First-principles data

HSE predicts that Cu3K7O8 (space group P-1) has a theoretical least direct gap of 2.65 eV and a theoretical band gap with spin-orbit coupling of 2.62 eV.